Calculated properties

1. HfIn<sub>2</sub>O<sub>5</sub> in P-1: r²SCAN cell volume 810.9 Å³, number of formula units Z 8
2. Sr4Ir4AlGaSi2 in I4mm: HSE06 cell volume 565.0 Å³, number of formula units Z 2
3. AlAs<sub>6</sub>In<sub>5</sub> in P-31m: HSE06 cell volume 268.2 Å³, number of formula units Z 1
4. Ba<sub>7</sub>N<sub>2</sub>Sb<sub>3</sub> in I4/mmm: PBEsol cell volume (Z = 2) 813.1 Å³
5. NiAs-type MgS: LDA cell volume (Z = 2) 67.84 Å³
6. ferberite (FeO<sub>4</sub>W): PBEsol cell volume 129.0 Å³, number of formula units Z 2, volume per atom 10.75 Å³
7. Co<sub>3</sub>Cu<sub>2</sub>Fe in P2/m: PET-OMat-S (machine-learned potential) cell volume (6 atoms) 68.03 Å³
8. AgNb<sub>5</sub> in Cmmm: r²SCAN cell volume (Z = 2) 213.8 Å³, volume per atom 17.82 Å³
9. Zr3Ti3SiAs2 in P-62m: r²SCAN cell volume 158.5 Å³, number of atoms in the cell 9
10. HfSSe in F-43m: r²SCAN+rVV10 cell volume 1156 Å³, number of atoms in the cell 48
11. Co<sub>6</sub>GaMn<sub>5</sub> in P-3m1: r²SCAN cell volume 139.7 Å³, number of atoms in the cell 12
12. GaGePt<sub>6</sub>Si in P-6: PET-MAD-S 1.6 (machine-learned potential) cell volume (9 atoms) 135.8 Å³
13. α-F<sub>2</sub>HK: revTPSS cell volume 225.8 Å³, number of atoms in the cell 16
14. Au<sub>2</sub>BiLa<sub>4</sub> in I-42d: r²SCAN+rVV10 cell volume (Z = 4) 868.8 Å³, volume per atom 31.03 Å³
15. AlAsSe<sub>3</sub> in C2/m: r²SCAN+D3(BJ) cell volume 528.2 Å³, number of atoms in the cell 20
16. AgBaCuSSe in C2/m: BEEF-vdW cell volume (20 atoms) 487.7 Å³
17. C<sub>4</sub>TiV<sub>3</sub> in I4/mmm: r²SCAN cell volume (Z = 2) 146.9 Å³
18. BaSrCdF6 in Imm2: PET-MAD-S 1.6 (machine-learned potential) cell volume (18 atoms) 291.1 Å³
19. Cd2Hg2SSe3 in P3m1: PBEsol cell volume (8 atoms) 222.1 Å³, volume per atom 27.76 Å³
20. SSe<sub>7</sub>W<sub>4</sub> in Cm: PET-OMAD-S+D3(BJ) (machine-learned potential) cell volume (24 atoms) 445.2 Å³
21. Ag<sub>3</sub>Pt<sub>4</sub>Rh in P3m1: MACE-MPA-0 (machine-learned potential) cell volume (8 atoms) 130.3 Å³
22. Cu<sub>2</sub>NaS<sub>2</sub> in P4mm: r²SCAN cell volume 95.45 Å³, number of atoms in the cell 5
23. BiGaGe<sub>2</sub> in I-42d: r²SCAN cell volume (Z = 4) 439.7 Å³
24. Ge<sub>4</sub>PbSi<sub>2</sub>Sn in Pm: r²SCAN cell volume (8 atoms) 204.3 Å³
25. ZnSnSb2 in I-42d: r²SCAN cell volume (Z = 4) 504.7 Å³
26. B<sub>6</sub>Ti<sub>2</sub>V in P6/mmm: r²SCAN cell volume 74.25 Å³, number of atoms in the cell 9
27. Ge<sub>3</sub>S<sub>8</sub>Se<sub>3</sub>W<sub>4</sub> in P3: r²SCAN+D4 cell volume 401.4 Å³, number of formula units Z 1
28. Ca<sub>8</sub>Ge<sub>2</sub>Sn in C2/m: r²SCAN cell volume (22 atoms) 695.9 Å³
29. Ba<sub>2</sub>GaGe<sub>3</sub>Mg<sub>4</sub> in P-4m2: r²SCAN cell volume 249.8 Å³, number of formula units Z 1, volume per atom 24.98 Å³
30. Heusler Au<sub>2</sub>GdIn: r²SCAN cell volume 342.4 Å³, number of formula units Z 4
31. Si<sub>3</sub>Sn in P3m1: PBE cell volume (4 atoms) 95.69 Å³
32. PRhS in Pca2<sub>1</sub>: r²SCAN+rVV10 cell volume 180.5 Å³, number of formula units Z 4